Simulation summary

LiBiO2 (P4/nmm) by r2SCAN+rVV10 shifted to the HSE06 gap => refractive index perpendicular to the c axis at 589 nm 2.83, refractive index at 589 nm for light polarized along c 2.27
Cs2PtI2Cl4 (I4/mmm) by r2SCAN+rVV10 shifted to the HSE06 gap => refractive index perpendicular to the c axis at 589 nm 2.10, refractive index at 589 nm for light polarized along c 0.36